Computed values

Compound, Symmetry, System, Functional, Remark, Result
BAs, -, "Ca migration by the interstitial mechanism, zinc-blende, charge +2", RPA+ on HSE06's orbitals, this method missed its lab check, migration barrier (in all three dimensions) 2.38 eV
zinc-blende AlP, F-43m, "P migration by the vacancy mechanism, charge: -3, path: the easiest", r²SCAN on a learned potential's paths, -, migration barrier 2.46 eV
AlN (aluminum nitride), -, "Ga_i migration, charge state +1", HSE06 hybrid DFT, this method missed its lab check, migration barrier (within the (0 0 1) plane) 0.33 eV
θ-alumina, "C2/m, monoclinic", "aluminum-vacancy-assisted migration of aluminum-site zirconium, charge state -2", HSE06 hybrid DFT, -, migration barrier (along [0 1 0]) 2.44 eV
bulk 2H-tungsten diselenide, "P6_3/mmc, hexagonal", "Sb_i migration, charge state 0, unpaired electrons: 1", HSE06 hybrid DFT, "r2SCAN's barrier changed by -0.13 eV from the smaller supercell to the larger, so it may not be converged in the cell's size", migration barrier (within the (0 0 1) plane) 0.50 eV
4H-silicon carbide, -, "Au_i migration, charge state -1", RPA+ on r²SCAN's orbitals, this method missed its lab check, migration barrier (within the (0 0 1) plane) 1.56 eV
GaAs (gallium arsenide), -, "Zr_i migration, charge state +1, unpaired electrons: 3", r2SCAN meta-GGA, "If the spin changes on the way, to 1 unpaired electrons, the barrier in r2SCAN could be as low as 1.26 eV", migration barrier (in all three dimensions) 2.08 eV
bixbyite scandium oxide, "Ia-3, cubic", "K_i migration, charge state +1", HSE06 hybrid DFT, -, migration barrier (in all three dimensions) 1.92 eV
rutile tin dioxide, -, "C_i migration, charge state +4", r2SCAN meta-GGA, this method missed its lab check, migration barrier (along [0 0 1]) 1.00 eV
GaN (gallium nitride), -, "Si_i migration, charge state +2", r2SCAN meta-GGA, "In r2SCAN a form with the displaced host atom further from the guest, or the host further rearranged, lies up to 0.3 eV below the lowest compact form", migration barrier (within the (0 0 1) plane) 1.25 eV; upper bound on the migration barrier (in all three dimensions) 1.66 eV
Ba2F4O3W, "Cc, monoclinic", "fluorine diffusion via vacancies, ion charge: -1, path: the easiest", r²SCAN on a learned potential's paths, -, migration barrier 0.39 eV
Ga2O3, -, "Pt migration by the interstitial mechanism, β-phase, charge 0", RPA+ on HSE06's orbitals, this method missed its lab check, migration barrier (along [0 1 0]) 0.92 eV
Si (silicon), -, "Zr_i migration, charge state 0, unpaired electrons: 2", RPA+ on r²SCAN's orbitals, "At the lowest form or the saddle a carrier is only weakly bound, and spreads over much of the supercell; r2SCAN's gap at that k-point is only 0.36 eV in one structure, and the RPA is unsure at small gaps; r2SCAN's own value at that k-point differs by 0.31 eV from that with the cell's usual sampling, so the defect's levels disperse or its state differs", migration barrier (in all three dimensions) 2.44 eV
Y2O3, -, "K migration by the interstitial mechanism, bixbyite, charge +1", RPA+ on r²SCAN's orbitals, this method missed its lab check, migration barrier (in all three dimensions) 1.67 eV
beta-NaFeO2-type magnesium silicon nitride, -, "magnesium diffusion via vacancies, ion charge: 2, path: the easiest", r²SCAN on a learned potential's paths, -, migration barrier 0.58 eV
CdTe (cadmium telluride), -, "cadmium-vacancy-assisted migration of cadmium-site aluminum, charge state -1", r2SCAN meta-GGA, this method missed its lab check, migration barrier (in all three dimensions) 1.70 eV
monoclinic hafnium oxide, -, "hafnium-vacancy-assisted migration of hafnium-site magnesium, charge state -6", RPA+ on r²SCAN's orbitals, "The guest and the vacancy have formal charges of one sign, so they may repel, and be kept together only by the definition; this method missed its lab check", migration barrier (along [0 0 1]) 2.13 eV